Computed values

| Formula | Space group | Functional | Remark | Result |
|---|---|---|---|---|
| CsFeO2 | I-4 | r²SCAN+U | - | unit-cell volume 760.4 Å³; number of atoms in the cell 40 |
| Ta3B7 | P6/m | PBE | - | conventional cell volume (Z = 2) 189.4 Å³ |
| MnCo2Tl3 | P4/mmm | HSEsol | doubtful | cell volume V 118.1 Å³; number of atoms in the cell 6 |
| CaSnF6 | R-3 | rev-vdW-DF2 | - | volume of the unit cell (hexagonal axes) 386.4 Å³; number of atoms in the cell 24; volume per atom 16.10 Å³ |